| Formula | Symmetry | Case | Theory | Remark | Result | observed |
|---|---|---|---|---|---|---|
| non-crystalline HfMgNbAlO$_x$ (Hf:Mg:Nb:Al = 64:19:10:7) | - | - | r²SCAN+rVV10 | a learned potential made the glass | density 7.83 g/cm³ | - |
| non-crystalline AlInSnO$_x$ (Al:In:Sn = 38:36:26) | - | - | r²SCAN+rVV10 | a learned potential made the glass | density 5.624 g/cm³; Young's modulus 128.668 GPa; mean coordination of the cations 5.273; mean bond length 2.010 Å; formation energy -2.293 eV/atom | - |
| Sb2RuFeO6 | Cm | - | r2SCAN | - | density 6.168 g/cm³; mean distance to the nearest neighbour 1.985 Å; lattice constant a 5.805 Å; lattice constant b 5.684 Å; lattice constant c 8.106 Å; β of the conventional cell 91.78 ° | - |
| BeMgO$_2$ | I$\bar{4}$2d | - | HSE06 | - | density 3.012 g/cm³; mean distance to the nearest neighbour 1.743 Å; lattice constant a 4.288 Å; lattice constant c 7.834 Å; mean distance from the Mg site to its 4 nearest neighbours 1.961 Å | - |
| NbWMo | Cmme | at 16 GPa | r2SCAN | - | density 13.27 g/cm³; mean distance to the nearest neighbour 2.687 Å; shortest distance from W to another atom 2.683 Å | - |
| MgCN2 | I-42d | - | r2SCAN | - | density 1.94 g/cm³; energy above competing phases 94 meV/atom; cohesive energy 5.39 eV/atom | - |
| CoZnGa | Pmmm | - | r2SCAN | - | density 7.31 g/cm³ | - |
| ordered Zn$_2$In$_{0.75}$Ga$_{1.25}$O$_5$ | R3m | - | r2SCAN | - | density 6.13 g/cm³; energy above competing phases 40 meV/atom; cohesive energy 4.32 eV/atom | - |
| Rh$_4$Be$_3$Si | I4/mmm | - | r2SCAN | - | density 8.79 g/cm³; energy above competing phases -8 meV/atom; cohesive energy 5.55 eV/atom; states at Fermi level 0.20 per eV per atom | - |
| Ni$_{29}$Ir$_2$O$_{32}$ | Cm | - | r²SCAN+U | - | density 7.30 g/cm³; energy above competing phases 59 meV/atom | - |
| SrIrF$_6$ | R$\bar{3}$ | - | r²SCAN+rVV10 | - | density 5.43 g/cm³; energy above competing phases 58 meV/atom; cohesive energy 4.52 eV/atom | - |
| amorphous Si95Sr5 oxynitride with 48% N | - | - | r²SCAN+rVV10 | a learned potential made the glass | density 2.81 g/cm³ | - |
| Ho$_6$ZnS$_4$ | Cmcm | - | r²SCAN+rVV10 | - | density 8.08 g/cm³; energy above competing phases -9 meV/atom; states at Fermi level 0.52 per eV per atom | - |
| germanium diselenide | Fdd2 | - | r²SCAN+rVV10 | - | density 4.38 g/cm³; energy above competing phases 11 meV/atom; cohesive energy 3.44 eV/atom | GeSe2 (orthorhombic): density 4.345 g/cm³; GeSe2 (phase not stated): cohesive energy 3.14 eV per atom (heats of formation) |
| Sr$_2$RhN$_2$ | I4/mmm | - | r2SCAN | - | density 5.36 g/cm³ | - |
| YAs$_3$S$_6$ | R$\bar{3}$ | - | r²SCAN+rVV10 | - | density 3.23 g/cm³; energy above competing phases 137 meV/atom; cohesive energy 3.79 eV/atom | - |
| Y3FeIn2Al3 | P-62m | - | r2SCAN | - | density 5.37 g/cm³ | - |
| nickel gallate | Imma | - | r²SCAN+U | - | density 6.16 g/cm³; energy above competing phases 6 meV/atom | - |
| ordered Hf$_{0.25}$Zr$_{0.75}$H$_2$ | I4/mmm | - | r2SCAN | - | density 7.078 g/cm³; mean distance to the nearest neighbour 2.050 Å; lattice constant a 4.959 Å; lattice constant c 8.783 Å; mean distance from Zr to its 8 nearest neighbours 2.078 Å; mean distance from Hf to its 8 nearest neighbours 2.040 Å | - |
| Al₂Mn₂YC | P4/mmm, No. 123 | without spin polarization | r2SCAN | - | density 5.26 g/cm³; cohesive energy 4.41 eV/atom; states at Fermi level 1.123 per eV per atom | - |
| zinc aluminum selenide | P$\bar{4}$2m | - | r2SCAN | - | density 4.08 g/cm³; energy above competing phases 274 meV/atom; cohesive energy 3.40 eV/atom; states at Fermi level 0.04 per eV per atom | ZnAl2Se4 (I-4): density 4.37 g/cm³ (direct experimental density, not x-ray) |
| Ti$_2$Ta$_4$Cr$_{11}$Si | P$\bar{3}$m1 | - | r2SCAN | - | density 9.71 g/cm³; energy above competing phases 71 meV/atom; cohesive energy 4.73 eV/atom; states at Fermi level 0.45 per eV per atom | - |
| amorphous Si54Al30Ca16 oxide | - | - | r²SCAN+rVV10 | a learned potential made the glass | density 2.575 g/cm³; Young's modulus 72.505 GPa; mean coordination of the cations 4.405; mean bond length 1.851 Å; formation energy -3.112 eV/atom | - |
| Bi$_9$Sb$_4$As$_3$ | R$\bar{3}$m | - | r²SCAN+rVV10 | - | density 8.97 g/cm³; energy above competing phases 83 meV/atom; cohesive energy 2.65 eV/atom; states at Fermi level 0.21 per eV per atom | - |